Calculated properties

compound & symmetry & functional & cell volume V [Å³] & number of formula units Z \\
\hline
Lu3SiN & Cmcm & PBEsol & 368.1 & 4 \\